First-principles data

compound; symmetry; functional; magnetic moment [μB/atom]
AlCo2Cu2Ni; Imm2; DFT (r2SCAN); 0.61
Mg3RhSn; Cmcm; DFT (r2SCAN); 0.00
CrCuHfSe4; Imma; DFT (r2SCAN); 0.00
Na4O6; Cc; DFT (r2SCAN); 0.10
C2EuN2O2; R3c; DFT (r2SCAN); 1.00
Ge2Na3NpSe6; C2/m; r2SCAN+rVV10; 0.00
Bi2CaO4; Pbam; r2SCAN+rVV10; 0.00
TiTa2CN2; P3m1; optB86b-vdW; 0.10